Computed values

Compound; Space group; System; Functional; Remark; Work function [eV]
Sc3Zr2N4; R-3m; (10-14) slab; r²SCAN; -; 2.6
MgWRu2; Fm-3m; (100) slab, top layer MgW, then 2 Ru; r²SCAN; -; 4.1
UPd2Al3; P6/mmm; (20-21) slab; r²SCAN; -; 3.9
NaLa2Sb3SeI; C2/m; (001) slab; r2SCAN+rVV10; -; 3.9
Sn5Se5S; C2/m; (100) slab, 12.2 Å slab; r²SCAN; -; 5.3
Dy2MgGe2; P4/mbm; (110) slab, top layer 2 Mg, then Dy; r²SCAN; -; 3.7
V5MoFe4; P4/mmm; (110) slab, 8.2 Å slab; GGA-PBEsol; -; 4.7
Zr2FeNiSb2; R3m; (11-20) surface, no spin; r²SCAN; -; 4.0
Co4Ir5; Immm; (011) surface, ending in CoIr2 over Co2Ir; r²SCAN; -; 5.2
Lu2Sc4SiS5; Cmcm; (010) slab; r²SCAN; -; 3.3
Sc6Ru5Si; Cmmm; (100) slab, top layer Sc6Ru5Si, then Sc6Ru5Si; r²SCAN; -; 4.0
Cr3N2; R-3c; (0001) slab, 4.7 Å slab; vdW-DF-C09; -; 5.6
Zr3Cu; P4/mmm; (001) slab, top layer Zr, then Zr and Zr; r²SCAN; -; 3.7
Y2TeS; R3m; (11-20) surface, 5.9 Å film; WC; -; 3.3
Sr4Cu3Mn2O4S4; Ibam; (011) slab, top layer S, then Sr and Cu2O2; r²SCAN; -; 3.5
In2S3; -; Br substituting for S (site 3 of 3) in a sheet, 1 in 12; r²SCAN; doubtful; 4.3
W4Mo5; I4/mmm; (110) slab, 6.7 Å slab; vdW-DF-C09; -; 4.5
ThTa3Ni2; P6/mmm; (20-21) slab, spin polarization neglected; r²SCAN; -; 3.8
In2Ti5N3; R-3m; (10-11) slab, top layer Ti, then N, In, Ti and Ti; r²SCAN; -; 3.4
antiperovskite La3AlN; Pm-3m; (111) slab, top layer N, then La3Al; r2SCAN+rVV10; -; 3.3
FeNi2Ge3; Pnma; (111) slab; r²SCAN; -; 4.6
MgTi5; P-6m2; (11-20) slab, 7.3 Å slab; LDA; -; 3.3
Ti6NiAs2; -; thin (10-10)-oriented layer, about 12 Å thick, orientation given in the ordered crystal's axes, with zirconium in place of the outermost titanium; GGA-PBEsol; -; 3.6
Sc2Mo3Si4; Pnma; (100) slab, top layer a half layer of Sc, then Si, Mo3Si2, Si, Si, Mo3Si2, Si, 4 Sc and Si; r²SCAN; -; 3.6
Y2Ni12As7; P-6; (0001) slab, top layer YNi6As4, then YNi6As3; r²SCAN; -; 4.5
Mg5Ga2; C2/c; (001) slab, 4.5 Å slab; GGA-PBEsol; -; 3.7
ZrAl3-type Pd3In; I4/mmm; (114) slab, top layer Pd3In, then Pd3In; r²SCAN; -; 4.8
SrPdAl3; -; thin (100)-oriented layer, thickness ≈ 13 Å, Sn substituted for the outermost Al; mBEEF; -; 4.0
Ba6Sr8Ca; R-3; (10-11) surface, 8.6 Å film; TASK; -; 1.9
Ti4CoAg; P4/mmm; (110) surface, 8.3 Å film; r2SCAN+rVV10; -; 3.9
C15 HfW2; -; (100) slab, top layer 2 W, then Hf; r²SCAN; -; 4.0
NiAs-type ScTe; P63/mmc; (11-20) slab, 10.1 Å slab; r²SCAN; -; 3.3